crystal	symmetry	system	theory	calculated band gap [eV]
Cs₃Rb₂CuSb₂ (11-20)	R-3m, no. 166	slab thickness = 12.5 Å	HSE	0.78